Simulation summary

## Zr4CoAl [P4/mcc]
r²SCAN results
zirconium 4d occupation number per atom: 3.1
centroid of the occupied Zr 4d PDOS (EF = 0): -1.38 eV
cobalt 3d occupation number per atom: 7.9
centroid of the occupied Co 3d PDOS (EF = 0): -1.99 eV
aluminum 3p occupation number per atom: 2.4
centroid of the occupied Al 3p PDOS (EF = 0): -2.05 eV

## AlHf3Rh4 [P4/mmm, tetragonal]
r²SCAN results
hafnium 5d occupation number per atom: 2.8
centroid of the occupied Hf 5d PDOS (EF = 0): -3.54 eV
rhodium 4d occupation number per atom: 8.3
centroid of the occupied Rh 4d PDOS (EF = 0): -3.44 eV
aluminum 3p occupation number per atom: 2.3
centroid of the occupied Al 3p PDOS (EF = 0): -3.78 eV

## PdSb3Zr2 [P-4m2, tetragonal]
r²SCAN results
zirconium 4d occupation number per atom: 3.1
centroid of the occupied Zr 4d PDOS (EF = 0): -2.11 eV
palladium 4d occupation number per atom: 9.3
centroid of the occupied Pd 4d PDOS (EF = 0): -3.18 eV
antimony 5s occupation number per atom: 1.6
centroid of the occupied Sb 5s PDOS (EF = 0): -9.35 eV

## Hg2TeSe [R3m]
r²SCAN+rVV10 results
selenium 4p occupation number per atom: 4.9
centroid of the occupied Se 4p PDOS (EF = 0): -2.88 eV